Calculations on CrTa2Ge3C6 (#156) with HISS (remark: another spin order may be lower) yield a magnetic moment per formula unit of 2.78 μB.
With HSE06, we obtain for Ti2Sr5N6 (#2) a magnetic moment per formula unit of 0.00 μB.
Calculations on Mg6MnO8 (Fm-3m) with vdW-DF2 (remark: other calculations of this phase find no net moment) yield a magnetic moment per formula unit of 3.0 μB.
With PBEsol, we obtain for GaNi2Lu2Ge3 (#38) a magnetic moment per formula unit of 0.00 μB.
Calculations on AuPd2EuSb (#129) with r²SCAN yield a magnetic moment per formula unit of 6.96 μB.
Calculations on Y5Ga2Sb2 (Cmce) with r²SCAN+rVV10 yield a magnetic moment per formula unit of 0.97 μB.
With revPBE, we obtain for NiPdCoMn (#25) (remark: another spin order may be lower) a magnetic moment per formula unit of 6.25 μB.
With HSE06, we obtain for Hf2Mn2CSi2 (#139) (remark: another spin order may be lower) a magnetic moment per formula unit of 7.40 μB.
Calculations on PbO2H2 (#15) with r²SCAN+rVV10 yield a magnetic moment per formula unit of 0.00 μB.
With r²SCAN+U, we obtain for Mo16GdO44 (#1) a magnetic moment per formula unit of 8.00 μB.
Calculations on NbAgTe2 (#186) with r²SCAN+rVV10 yield a magnetic moment per formula unit of 0.00 μB.
Calculations on Pd2CeSi2 (#139) with N12 (remark: other calculations of this phase find no net moment) yield a magnetic moment per formula unit of 0.66 μB.
Calculations on α-PbO2-type GeO2 (Pbcn) with r²SCAN yield a magnetic moment per formula unit of 0.00 μB.
With r²SCAN+rVV10, we obtain for Bi2Ta16HfK (#99) a magnetic moment per formula unit of 0.00 μB.
With HSE06, we obtain for FeRh4ZnPb2 (P4/mmm) (remark: another spin order may be lower) a magnetic moment per formula unit of 4.37 μB.
With PBE, we obtain for BiNaCs2O4 (#11) a magnetic moment per formula unit of 0.00 μB.